DFT results

GaSc₂N₃ (Cmcm) (Cmcm ordering, 67% unlike pairs) was studied in PBEsol, where its ΔE relative to the Amm2 configuration equals 0.519 meV atom⁻¹.